* La2TiVO6 [P4/mmm, tetragonal]: MACE-MPA-0 (machine-learned potential) unit cell volume 124.3 Å³, number of atoms in the cell 10
* CsKH2 [R3m, rhombohedral]: mBEEF unit cell volume (hexagonal axes) 348.1 Å³, number of formula units Z 3, volume per atom 29.01 Å³
* CrB-type ZrNi: r²SCAN+rVV10 unit cell volume (Z = 4) 131.1 Å³, volume per atom 16.39 Å³
* ZrSi5C3Ge3 [P3m1, trigonal]: PET-OMat-S (machine-learned potential) unit cell volume (Z = 1) 198.7 Å³